Simulation summary

At the hybrid DFT (HSE06) level, magnesium thiogallate (MgGa2S4) (space group #160) shows a unit-cell volume (hexagonal axes) of 812.7 Å³, a number of formula units Z of 6 and a volume per atom of 19.35 Å³.
According to DFT (r2SCAN), CuAu-ordered copper gallium sulfide has a conventional cell volume (Z = 1) of 74.23 Å³.